{"compound": "cubic Al₃FeBa", "space_group": "Pm3̄m, #221", "method": "DFT (r2SCAN)", "reflectance trough wavelength [nm]": 460, "reflectivity at the dip wavelength [%]": 45}
{"compound": "Ca4RhAu", "space_group": "P4/mmm", "method": "DFT (r2SCAN)", "reflectance trough wavelength [nm]": 480, "reflectivity at the dip wavelength [%]": 49}
{"compound": "hexagonal Ru₃Mo", "space_group": "P6₃/mmc, #194", "method": "DFT (r2SCAN)", "reflectance trough wavelength [nm]": 740, "reflectivity at the dip wavelength [%]": 63}
{"compound": "tetragonal europium titanate", "method": "DFT (r2SCAN)", "reflectance trough wavelength [nm]": 600, "reflectivity at the dip wavelength [%]": 7}
{"compound": "Ca3Ge2Si2", "space_group": "C2/m", "method": "DFT (r2SCAN)", "reflectance trough wavelength [nm]": 560, "reflectivity at the dip wavelength [%]": 39}
{"compound": "orthorhombic PdCsH₂", "space_group": "Cmcm, #63", "method": "DFT (r2SCAN)", "reflectance trough wavelength [nm]": 630, "reflectivity at the dip wavelength [%]": 12}
{"compound": "cubic InPdBa", "space_group": "P2₁3, #198", "method": "DFT (r2SCAN)", "reflectance trough wavelength [nm]": 390, "reflectivity at the dip wavelength [%]": 38}
{"compound": "monoclinic La₆Ge₃SeS₂", "space_group": "C2/m, #12", "method": "r2SCAN+rVV10", "reflectance trough wavelength [nm]": 530, "reflectivity at the dip wavelength [%]": 28}
{"compound": "tetragonal NiMgGe₂", "space_group": "P4/nmm, #129", "method": "DFT (r2SCAN)", "reflectance trough wavelength [nm]": 650, "reflectivity at the dip wavelength [%]": 52}
{"compound": "tetragonal SnPd₂BaAs", "space_group": "P4/nmm, #129", "method": "DFT (r2SCAN)", "reflectance trough wavelength [nm]": 470, "reflectivity at the dip wavelength [%]": 24}
{"compound": "monoclinic SnTiS₄", "space_group": "C2/m, #12", "method": "r2SCAN+rVV10", "reflectance trough wavelength [nm]": 450, "reflectivity at the dip wavelength [%]": 26}
{"compound": "tetragonal Nb₂TaHf", "space_group": "P4/mmm, #123", "method": "DFT (r2SCAN)", "reflectance trough wavelength [nm]": 510, "reflectivity at the dip wavelength [%]": 42}
{"compound": "cubic Pd₂P", "space_group": "Fm3̄m, #225", "method": "DFT (r2SCAN)", "reflectance trough wavelength [nm]": 410, "reflectivity at the dip wavelength [%]": 25}
{"compound": "tetragonal Cu₁₂Hf", "space_group": "I4/mmm, #139", "method": "DFT (r2SCAN)", "reflectance trough wavelength [nm]": 520, "reflectivity at the dip wavelength [%]": 59}
{"compound": "monoclinic Y₅SiSe₅", "space_group": "C2/m, #12", "method": "r2SCAN+rVV10", "reflectance trough wavelength [nm]": 530, "reflectivity at the dip wavelength [%]": 22}
{"compound": "trigonal Ni₂ZrP₂", "space_group": "P3̄m1, #164", "method": "DFT (r2SCAN)", "reflectance trough wavelength [nm]": 480, "reflectivity at the dip wavelength [%]": 42}
{"compound": "tetragonal HfGaSe", "space_group": "P4/nmm, #129", "method": "DFT (r2SCAN)", "reflectance trough wavelength [nm]": 510, "reflectivity at the dip wavelength [%]": 33}
{"compound": "PrAgPb", "space_group": "P63mc", "method": "DFT (r2SCAN)", "reflectance trough wavelength [nm]": 460, "reflectivity at the dip wavelength [%]": 47}
{"compound": "orthorhombic Al₅Ru₆Nb", "space_group": "Immm, #71", "method": "DFT (r2SCAN)", "reflectance trough wavelength [nm]": 630, "reflectivity at the dip wavelength [%]": 36}
{"compound": "orthorhombic Ga₃Ni", "space_group": "Pnma, #62", "method": "DFT (r2SCAN)", "reflectance trough wavelength [nm]": 420, "reflectivity at the dip wavelength [%]": 59}